First-principles data

Task: estimate the DFT (PBEsol) result for GaAlSe3 (space group R32, no. 155).
Answer: unit-cell volume (hexagonal axes, Z = 6) 625.1 Å³